r2SCAN gives Na₃Hg₂F₈ (C2/m) a Fermi-level density of states g(EF) in the presence of SOC of 0.43 per eV per atom. r2SCAN gives La3YPd12 (P4/mmm) a D(EF) of 0.24 per eV per atom.